First-principles data

Zn2SnGeAs4 [I-4] was studied in HSE06, where its magnetic moment per formula unit equals 0.00 μB.